Calculated properties

With PBEsol, we obtain for Cr12CoRu3 (space group Fm-3) a cell volume V (64 atoms) of 749.8 Å³.